Simulation summary

1. Na4 Ni1 O6 V2 in C2/m, No. 12: PBE+U unit-cell volume (26 atoms) 385.8 Å³
2. Au1 Bi1 in P6₃/mmc, No. 194: DFT-r2SCAN cell volume (4 atoms) 102.6 Å³, volume per atom 25.64 Å³